Calculated properties

When Nb2CSe2 [R-3m, rhombohedral] is calculated with r²SCAN+rVV10, the ħω_p is 3.21 eV, the rms band velocity at the Fermi level is 5.95 ×10⁵ m/s, the electrical resistivity times electron MFP is 29.7 ×10⁻¹⁶ Ω m², the smallest principal plasma frequency is 1.31 eV, the maximum plasma frequency is 3.82 eV and the product of bulk resistivity and mean free path (ρ_0λ) along the optimal axis is 21.0 ×10⁻¹⁶ Ω m². When SrNpO3 [Imma, orthorhombic] is calculated with r²SCAN, the distance to the convex hull is 20 meV per atom, the cohesive energy E_c is 6.35 eV/atom, the density ρ is 7.72 g/cm³ and the SOC-corrected formation energy is -3.415 eV/atom. When LiGaSi2O6 clinopyroxene [C2/c, monoclinic] is calculated with r²SCAN, the E_form is -2.71 eV/atom. When Mg3ZnO4 [Pmmm, orthorhombic] (absolute temperature 600 K) is calculated with r²SCAN, the lattice thermal conductivity (κ_l) along [100] is 10 W/m·K, the b-axis lattice thermal conductivity is 8.6 W/m·K and the κ_L,c is 8.1 W/m·K. When amorphous 40ZnO-39SnO2-21MgO (mol%) is calculated with r²SCAN+rVV10 (remark: a learned potential made the glass; this method failed its lab check; its conductivities tend to be low), the thermal conductivity at 300 K from Allen-Feldman theory is 0.827 W/m·K and the thermal diffusivity a (T = 300 K) is 0.313 mm²/s. We ran r²SCAN on the 119Sn nuclear gamma resonance (NGR) spectrum of Cu6AuSn [P-6m2, hexagonal] and found that its δ_IS (Sn, rel. to CaSnO3 or SnO2) is 1.62 mm/s and its Sn Mössbauer ΔE_Q is 0.01 mm/s. We ran r²SCAN on strontium dialuminate (SrAl4O7) [C2/c, monoclinic] and found that its E_form is -3.32 eV/atom. When Ni2Si3(10-13) [P63/mmc, hexagonal] (terminated by Ni over NiSi) is calculated with r²SCAN, the E_vac − E_F is 4.51 eV.